With rVV10, we obtain for lead diiodide [Cmc21] a conventional cell volume of 514.1 Å³, a number of formula units Z of 4 and a volume per atom of 42.84 Å³.